Crystal, Space group, Functional, Result
BaMg9Ag2, I41/amd, r2SCAN meta-GGA, distance to the convex hull 0.0 meV/atom; cohesive energy per atom 2.07 eV atom⁻¹; total DOS at the Fermi energy 0.48 per eV per atom; band value of the electronic specific heat coefficient 13.6 mJ/(mol K²); crystallographic density Dx 3.30 g/cc
GdCu2, Imma, r2SCAN meta-GGA, distance to the convex hull 0.0 meV/atom; cohesive energy per atom 4.14 eV atom⁻¹; total DOS at the Fermi energy 0.54 per eV per atom; band value of the electronic specific heat coefficient 3.84 mJ/(mol K²); crystallographic density Dx 8.77 g/cc
Y8CTe3Se3, No. 166, r2SCAN+rVV10, distance to the convex hull 78 meV/atom; cohesive energy per atom 5.38 eV atom⁻¹; total DOS at the Fermi energy 0.51 per eV per atom; band value of the electronic specific heat coefficient 17.8 mJ/(mol K²); crystallographic density Dx 5.52 g/cc; ΔHf (incl. SOC) -1.509 eV atom⁻¹
NiSnAs, Pmn21, r2SCAN meta-GGA, distance to the convex hull 30 meV/atom; cohesive energy per atom 3.79 eV atom⁻¹; total DOS at the Fermi energy 0.28 per eV per atom; band value of the electronic specific heat coefficient 2.01 mJ/(mol K²); crystallographic density Dx 7.64 g/cc; ΔHf (incl. SOC) -0.198 eV atom⁻¹
Mg4ZnGa3, P4/mmm, r2SCAN meta-GGA, distance to the convex hull 63 meV/atom; cohesive energy per atom 2.21 eV atom⁻¹; total DOS at the Fermi energy 0.32 per eV per atom; band value of the electronic specific heat coefficient 6.08 mJ/(mol K²); crystallographic density Dx 4.23 g/cc
Ni2Sn3, No. 194, r2SCAN meta-GGA, distance to the convex hull 8 meV/atom; cohesive energy per atom 3.98 eV atom⁻¹; total DOS at the Fermi energy 0.31 per eV per atom; band value of the electronic specific heat coefficient 3.70 mJ/(mol K²); crystallographic density Dx 8.42 g/cc; ΔHf (incl. SOC) -0.157 eV atom⁻¹
TiCoAl, P63/mmc, r2SCAN meta-GGA, distance to the convex hull 77 meV/atom; cohesive energy per atom 4.81 eV atom⁻¹; total DOS at the Fermi energy 0.12 per eV per atom; band value of the electronic specific heat coefficient 0.84 mJ/(mol K²); crystallographic density Dx 5.39 g/cc
Sr2Mg6AgZn, R-3m, r2SCAN meta-GGA, distance to the convex hull 88 meV/atom; cohesive energy per atom 1.88 eV atom⁻¹; total DOS at the Fermi energy 0.48 per eV per atom; band value of the electronic specific heat coefficient 11.4 mJ/(mol K²); crystallographic density Dx 2.97 g/cc